Simulation summary

When electrons in BiCu2AlSe4 [I-42m] is calculated with r2SCAN+SOC (remark: The undoped crystal's own electrons and holes change the coefficient by 10 μV/K or more up to 10¹⁹ per cm³ at 300 K, up to 10²⁰ at 600 K and up to 10²⁰ at 900 K, and the second set's often at heavier doping and lower temperature too. Those values, of which some even have their sign reversed, hang on the gap, and on giving electrons and holes the same relaxation time. r2SCAN usually makes a gap too narrow. HSE06 gives these bands a gap of 0.38 eV), the highest power factor over relaxation time (with a coefficient of at least 100 microvolt per K, 600 K) is 12 ×10¹⁰ W/(m K² s).
We ran BEEF-vdW on a Ge_P center (site 3 of 3) in In7P6As [Imm2] (1 in every 12 substituted) and found that its substitution energy is 1.4 eV.
When YPtSn3 [I4mm] is calculated with r²SCAN, the electrons per atom (filled shells, Sn 5p) is 2.7 and the band centre from the Fermi level (filled shells, Sn 5p) is -3.74 eV.
When a (011)-oriented CdSnAsP surface [I2_12_12_1] (outermost layer a half-occupied layer of As, subsurface Cd, from the bulk band edges) is calculated with HSE, the surface electron affinity is 4.1 eV.